Within r²SCAN, Sc2SbO (Pmmn) is found to have an absorption of a small sphere in water (400 to 700 nm) of 14 μm²/μm³ and an absorption of a small sphere in water (700 to 1350 nm) of 8.9 μm²/μm³.
Within r²SCAN, IrAuB (Fddd) is found to have an absorption of a small sphere in water (400 to 700 nm) of 13 μm²/μm³ and an absorption of a small sphere in water (700 to 1350 nm) of 5.2 μm²/μm³.